Task: estimate the hybrid DFT (HSE06) result for electron transport in RbErO2 in R-3m.
Answer: absolute Seebeck coefficient S(T = 900 K) at doping level N = 1e+18 cm⁻³ -671 μV/K, absolute Seebeck coefficient S(T = 900 K) at doping level N = 1e+19 cm⁻³ -473 μV/K, absolute Seebeck coefficient S(T = 900 K) at doping level N = 1e+20 cm⁻³ -279 μV/K and absolute Seebeck coefficient S(T = 900 K) at doping level N = 1e+21 cm⁻³ -114 μV/K